ZrNb2Ge (Cmcm, no. 63)
functional: r²SCAN
Ge NQCC (absolute value): 11.6 MHz
Ge NQR frequency ν_NQR (highest line): 1.81 MHz

Sr2MgAg3Al4 (P-4m2, no. 115)
functional: r²SCAN
Mg NQCC (absolute value): 3.51 MHz
Mg NQR frequency ν_NQR (highest line): 1.05 MHz

huntite-type LuAl3(BO3)4
functional: r²SCAN
Al NQCC (absolute value): 1.28 MHz
Al NQR frequency ν_NQR (highest line): 0.383 MHz

ZnBeS2 (R3m, no. 160)
functional: r²SCAN
Be NQCC (absolute value): 0.108 MHz
Be NQR frequency ν_NQR (highest line): 0.054 MHz

Tl6SI4 (P4/mnc, no. 128)
functional: r2SCAN+rVV10
I NQCC (absolute value): 106 MHz
I NQR frequency ν_NQR (highest line): 30.9 MHz

Mg3NiPd2 (P4/mmm, no. 123)
functional: r²SCAN
Pd NQCC (absolute value): 24.9 MHz
Pd NQR frequency ν_NQR (highest line): 7.46 MHz

BaPd2Ge2 (I4/mmm, no. 139)
functional: r²SCAN
Pd NQCC (absolute value): 59.7 MHz
Pd NQR frequency ν_NQR (highest line): 17.9 MHz
Ge-site Vzz: 7.86 ×10²¹ V/m²
germanium electric field gradient (EFG) asymmetry parameter: 0.00
Ge NQCC (absolute value): 37.2 MHz
Ge NQR frequency ν_NQR (highest line): 6.21 MHz

La5CoAl2 (Pbam)
functional: r²SCAN
Al NQCC (absolute value): 2.67 MHz
Al NQR frequency ν_NQR (highest line): 0.787 MHz

Y3ZnIn3Ge2 (P-62m)
functional: r²SCAN
Ge NQCC (absolute value): 47.2 MHz
Ge NQR frequency ν_NQR (highest line): 7.87 MHz

Hf4Fe7Ge6 (Im-3m)
functional: r²SCAN
Ge NQCC (absolute value): 25.7 MHz
Ge NQR frequency ν_NQR (highest line): 4.27 MHz

Na2BiInI6 (R3, no. 146)
functional: r2SCAN+rVV10
In NQCC (absolute value): 9.04 MHz
In NQR frequency ν_NQR (highest line): 1.51 MHz

Rb3Na3MgI8 (R-3m, no. 166)
functional: r2SCAN+rVV10
Na NQCC (absolute value): 0.506 MHz
Na NQR frequency ν_NQR (highest line): 0.256 MHz
Mg-site Vzz: 0.105 ×10²¹ V/m²
magnesium electric field gradient (EFG) asymmetry parameter: 0.00
Mg NQCC (absolute value): 0.506 MHz
Mg NQR frequency ν_NQR (highest line): 0.152 MHz

Zr2Ir2Al (Immm, no. 71)
functional: r²SCAN
Al NQCC (absolute value): 17.6 MHz
Al NQR frequency ν_NQR (highest line): 4.91 MHz

Ba3SrIrO6 (R-3c, no. 167)
functional: r²SCAN
Sr NQCC (absolute value): 133 MHz
Sr NQR frequency ν_NQR (highest line): 22.2 MHz
O-site Vzz: 9.95 ×10²¹ V/m²
oxygen electric field gradient (EFG) asymmetry parameter: 0.10
O NQCC (absolute value): 6.16 MHz
O NQR frequency ν_NQR (highest line): 1.84 MHz

Nb2RhPd (P4/mmm, no. 123)
functional: r²SCAN
Pd NQCC (absolute value): 5.77 MHz
Pd NQR frequency ν_NQR (highest line): 1.73 MHz

CsNaSnI6 (P312, no. 149)
functional: r2SCAN+rVV10
Na NQCC (absolute value): 0.415 MHz
Na NQR frequency ν_NQR (highest line): 0.208 MHz
Sn-site Vzz: -0.41 ×10²¹ V/m²
tin electric field gradient (EFG) asymmetry parameter: 0.00
I-site Vzz: 60.2 ×10²¹ V/m²
iodine electric field gradient (EFG) asymmetry parameter: 0.15

Na3MnCr3O8 (R-3m, no. 166)
functional: r2SCAN+U
Mn NQCC (absolute value): 10.7 MHz
Mn NQR frequency ν_NQR (highest line): 3.18 MHz
Cr-site Vzz: 1.65 ×10²¹ V/m²
chromium electric field gradient (EFG) asymmetry parameter: 0.48
Cr NQCC (absolute value): 5.98 MHz
Cr NQR frequency ν_NQR (highest line): 3.10 MHz

NpCoGe (P-1, no. 2)
functional: r²SCAN
Ge NQCC (absolute value): 8.52 MHz
Ge NQR frequency ν_NQR (highest line): 1.42 MHz

Ta2Nb (I4/mmm, no. 139)
functional: r²SCAN
Nb NQCC (absolute value): 1.60 MHz
Nb NQR frequency ν_NQR (highest line): 0.267 MHz

Ti4InSb (C2/m, no. 12)
functional: r²SCAN
Sb NQCC (absolute value): 94.3 MHz
Sb NQR frequency ν_NQR (highest line): 25.0 MHz

RbKBr2 (R-3m, no. 166)
functional: r2SCAN+rVV10
K NQCC (absolute value): 0.433 MHz
K NQR frequency ν_NQR (highest line): 0.217 MHz
Br-site Vzz: -0.028 ×10²¹ V/m²
bromine electric field gradient (EFG) asymmetry parameter: 0.00
Br NQCC (absolute value): 0.206 MHz
Br NQR frequency ν_NQR (highest line): 0.103 MHz

LaAgOS (P4/nmm, no. 129)
functional: r²SCAN
S NQCC (absolute value): 5.63 MHz
S NQR frequency ν_NQR (highest line): 2.81 MHz

La4Bi2SbN2 (C2/m, no. 12)
functional: r2SCAN+rVV10
Sb NQCC (absolute value): 746 MHz
Sb NQR frequency ν_NQR (highest line): 224 MHz
N-site Vzz: -1.32 ×10²¹ V/m²
nitrogen electric field gradient (EFG) asymmetry parameter: 0.42
N NQCC (absolute value): 0.653 MHz
N NQR frequency ν_NQR (highest line): 0.558 MHz

La5Ni2In (I4/mcm)
functional: r²SCAN
In NQCC (absolute value): 83.6 MHz
In NQR frequency ν_NQR (highest line): 13.9 MHz